Calculated properties

Calculations on IrY (No. 62) with r²SCAN yield a field gradient Vzz (Y) of -4.11 ×10²¹ V/m² and a field gradient's asymmetry (Y) of 0.32.